Calculated properties

| Formula | Space group | Case | Functional | Remark | Result |
|---|---|---|---|---|---|
| pyrope (Mg3Al2Si3O12) | - | Mg antisite on the Al site | r2SCAN with HSE06 band edges | further charges may be stable | emission width at 300 K (electron capture at charge 0) 0.99 eV |
| MgZn2O3 | Immm | - | N12 | - | volume 9 Å³/atom |